## WPdPt2 (space group P4/mmm, tetragonal)
r2SCAN results
DOS at EF with SOC: 0.75 per eV per atom

## BaSbF (space group P2_1/m, monoclinic)
r²SCAN+rVV10 results
DOS at EF with SOC: 0.09 per eV per atom

## Sc4Ru3Sn (space group R-3m, rhombohedral)
r2SCAN results
DOS at EF with SOC: 0.44 per eV per atom

## FeTa4Se8 (space group P6_3/mmc, hexagonal)
r2SCAN results
DOS at EF with SOC: 0.35 per eV per atom

## Ba6AuP (space group P-31c)
r2SCAN results
DOS at EF with SOC: 0.44 per eV per atom

## AgIn12Bi3 (space group P4/mmm, tetragonal)
r2SCAN results
DOS at EF with SOC: 0.44 per eV per atom

## Ba2Ir3Sn5 (space group Ibam)
r2SCAN results
DOS at EF with SOC: 0.48 per eV per atom

## Ca3Pt6Al2 (space group Im-3m, cubic)
r2SCAN results
DOS at EF with SOC: 0.38 per eV per atom
cohesion energy calculated with SO coupling: 5.05 eV per atom

## HoAu2 (space group I4/mmm, tetragonal)
r2SCAN results
DOS at EF with SOC: 0.33 per eV per atom

## Hf5TiRh4 (space group P4/mmm)
r2SCAN results
DOS at EF with SOC: 0.63 per eV per atom
cohesion energy calculated with SO coupling: 6.31 eV per atom

## Ce5NiPb3 (space group P6_3/mcm, hexagonal)
r2SCAN results
DOS at EF with SOC: 0.84 per eV per atom

## Rh2CuSb (space group Fm-3m, cubic)
r2SCAN results
DOS at EF with SOC: 0.68 per eV per atom

## Mg4Au2Ga5 (space group P2/m)
r2SCAN results
DOS at EF with SOC: 0.31 per eV per atom

## SnBiSb2 (space group P4/mmm, tetragonal)
r²SCAN+rVV10 results
DOS at EF with SOC: 0.57 per eV per atom

## Sr4TlSn3 (space group Pmm2, orthorhombic)
r2SCAN results
DOS at EF with SOC: 0.27 per eV per atom

## SrAg2Au10 (space group Fmmm, orthorhombic)
r2SCAN results
DOS at EF with SOC: 0.23 per eV per atom

## Ra6BiBr8 (space group R-3)
r²SCAN+rVV10 results
DOS at EF with SOC: 0.37 per eV per atom

## Cr2IrB2 (space group Immm, orthorhombic)
r2SCAN results
DOS at EF with SOC: 0.48 per eV per atom
cohesion energy calculated with SO coupling: 5.42 eV per atom

## Hf2MoPt (space group Fm-3m, cubic)
r2SCAN results
DOS at EF with SOC: 0.31 per eV per atom

## Hf4NiCuSb2 (space group Pm, monoclinic)
r2SCAN results
DOS at EF with SOC: 0.63 per eV per atom

## HfTi4N4 (space group I4/m, tetragonal)
r2SCAN results
DOS at EF with SOC: 0.48 per eV per atom
cohesion energy calculated with SO coupling: 6.63 eV per atom

## Hf2RuZn (space group P4/mmm, tetragonal)
r2SCAN results
DOS at EF with SOC: 0.27 per eV per atom
cohesion energy calculated with SO coupling: 5.43 eV per atom

## Au4In2AlSn3 (space group P3m1, trigonal)
r2SCAN results
DOS at EF with SOC: 0.31 per eV per atom

## Ca2VIr3 (space group P6_3/mmc, hexagonal)
r2SCAN results
DOS at EF with SOC: 0.60 per eV per atom
cohesion energy calculated with SO coupling: 5.20 eV per atom